First-principles data

Nb5V3Pd in Imm2; BEEF-vdW; unit cell volume 294.5 Å³; number of atoms in the cell 18
TaNbN2 in Pc; SevenNet-0+D3(BJ) (machine-learned potential); unit cell volume 86.33 Å³; number of atoms in the cell 8; volume per atom 10.79 Å³
LaTaTe₄ in No. 36; DFT-r2SCAN; unit cell volume (Z = 4) 797.7 Å³; volume per atom 33.24 Å³
WRu₂Ni in No. 139; PET-OMat-S (machine-learned potential); unit cell volume 109.6 Å³; number of formula units Z 2
NbRuIrCo in Pmmm; DFT-HSE06; unit cell volume (Z = 1) 54.16 Å³
InAlN₂ in No. 160; PET-MAD-S 1.6 (machine-learned potential); unit cell volume (hexagonal axes) 154.7 Å³; number of atoms in the cell 12
RhPt5 in C2/m; PET-MAD-S 1.6 (machine-learned potential); unit cell volume 181.6 Å³; number of formula units Z 2
sinhalite (MgAlBO₄); PBE0; unit cell volume 241.6 Å³; number of atoms in the cell 28
Ar2K3F3 in I4/mmm; r2SCAN+rVV10; unit cell volume 393.4 Å³; number of atoms in the cell 16
HfZrIr₂Sb₂ in No. 6; DFT-r2SCAN; unit cell volume 503.5 Å³; number of formula units Z 4
Au₂Ag in No. 62; r2SCAN+SOC; unit cell volume 207.4 Å³; number of atoms in the cell 12
arsenic pentoxide in No. 14; DFT-HSE06; unit cell volume 320.3 Å³; number of formula units Z 4; volume per atom 11.44 Å³